Calculated properties

Within DFT-r2SCAN, Na2AuGa3 (Cm) is found to have a hull distance of 1 meV/atom, a cohesive energy (E_coh) of 2.65 eV atom⁻¹, a D(E_F) of 0.25 per eV per atom, a band-structure Sommerfeld coefficient γ_band of 3.48 mJ/(mol K²), a crystal density of 6.15 g cm⁻³ and a ΔH_f (incl. SOC) of -0.303 eV atom⁻¹.
Within DFT-r2SCAN, Hf4Ta2Zn3C3 (C2/c) is found to have a hull distance of 67 meV/atom, a cohesive energy (E_coh) of 6.32 eV atom⁻¹, a D(E_F) of 0.34 per eV per atom, a band-structure Sommerfeld coefficient γ_band of 9.6 mJ/(mol K²), a crystal density of 11.7 g cm⁻³ and a ΔH_f (incl. SOC) of -0.607 eV atom⁻¹.